Simulation summary

We ran DFT (r2SCAN) on triclinic GeSi₁₅ in P1, triclinic and found that its density of states effective mass for electrons is 1.2 m_0, its 300 K effective density of conduction-band states N_C is 3.2e+19 cm^-3, its energy separation to the next conduction band is 0.07 eV, its hole effective mass is 0.32 m_0, its DOS effective mass m*_DOS (holes) is 1.1 m_0 and its 300 K effective density of valence-band states N_V is 3e+19 cm^-3.
We ran DFT (r2SCAN) on cubic IrHo in Pm3̄m, cubic and found that its nearest-neighbour Ho–Ir distance is 2.93 Å.
When the (11-20) surface of BaSrSbI in R3m (9.8 Å film) is calculated with DFT (PBEsol), the specific surface energy is 0.53 J/m².
When hexagonal CuCs₂H₃ in P6₃/mmc, hexagonal is calculated with r2SCAN+rVV10, the zz component of the Cu electric-field-gradient tensor in its principal axis system is 18.4 ×10²¹ V/m², the quadrupole asymmetry parameter for copper is 0.00, the magnitude of e²qQ/h at the Cu site is 98.0 MHz, the highest zero-field quadrupole resonance frequency of the Cu nuclei is 49.0 MHz, the zz component of the H electric-field-gradient tensor in its principal axis system is 0.87 ×10²¹ V/m² and the quadrupole asymmetry parameter for hydrogen is 0.14.
We ran DFT (r2SCAN) on hexagonal PdBaO₃ in P6₃cm, hexagonal and found that its 11 component of the elastic stiffness tensor in Voigt notation is 122 GPa, its 12 component of the elastic stiffness tensor in Voigt notation is 49.4 GPa, its 13 component of the elastic stiffness tensor in Voigt notation is 36.9 GPa, its 33 component of the elastic stiffness tensor in Voigt notation is 212 GPa and its 44 component of the elastic stiffness tensor in Voigt notation is 28.0 GPa.
When Mn2VAl in P4/mmm is calculated with DFT (r2SCAN), the wavelength at the reflectance minimum is 610 nm and the minimum reflectance of the dip is 45 %.
We ran r2SCAN+D3(BJ) on tetragonal InAgAu₂ in P4/mmm, tetragonal and found that its formation energy per atom is -0.13 eV/atom.
When trigonal Ca₁₀P₆O₂₄Se in P3̄, trigonal is calculated with DFT (r2SCAN), the m_e* (∥ ab) is 1.4 m_0 and the electron effective mass along c is 0.55 m_0.